Calculated properties

Q: What does HSE06 + SOC give for the GaN/Al0.1875Ga0.8125N heterojunction, (0001) orientation, at the in-plane lattice constant of AlN?
A: The CBO (second layer − the first layer) is 0.221 eV, the calculated band gap of the first layer is 3.32 eV and the calculated band gap of the second layer is 3.69 eV.